According to r²SCAN+rVV10 with HSE06 band edges, a missing Cd atom (v<sub>Cd</sub>) in monoclinic Cd<sub>3</sub>Te<sub>2</sub>Se (Cc) (Wyckoff position 4a at (0.02, 0.42, 0.02), chemical potentials most favourable to the defect) has a formation energy with Fermi level at valence band top (charge +2) of 1.70 eV, a formation energy with Fermi level at valence band top (charge +1) of 2.67 eV, a formation energy with Fermi level at valence band top (charge 0) of 1.95 eV, a formation energy with Fermi level at valence band top (charge -1) of 2.10 eV and a formation energy with Fermi level at valence band top (charge -2) of 2.93 eV.
At the r²SCAN with HSE06 band edges level, a native Al interstitial (Al<sub>i</sub>) in wurtzite aluminum arsenide (P6<sub>3</sub>mc) (under the most favorable growth conditions for the defect) (remark: further charges may be stable) shows a formation energy with Fermi level at valence band top (charge +3) of 1.11 eV, a formation energy with Fermi level at valence band top (charge +2) of 1.07 eV, a formation energy with Fermi level at valence band top (charge +1) of 1.67 eV and a formation energy with Fermi level at valence band top (charge 0) of 4.02 eV.
At the r²SCAN with HSE06 band edges level, an In antisite on the Mg site (In<sub>Mg</sub>) in orthorhombic YMgInS<sub>4</sub> (Imma) (under the most favorable growth conditions for the defect) (remark: further charges may be stable) shows a formation energy with Fermi level at valence band top (charge +1) of -1.75 eV and a formation energy with Fermi level at valence band top (charge 0) of -0.05 eV.
According to r²SCAN with HSE06 band edges, a missing O atom (v<sub>O</sub>) in orthorhombic thallium formate (Pnna) (in equilibrium with the competing phases the host would decompose into) has a formation energy with Fermi level at valence band top (charge +2) of -1.16 eV, a formation energy with Fermi level at valence band top (charge +1) of 0.88 eV, a formation energy with Fermi level at valence band top (charge 0) of 2.68 eV, a formation energy with Fermi level at valence band top (charge -1) of 6.10 eV and a formation energy with Fermi level at valence band top (charge -2) of 9.98 eV.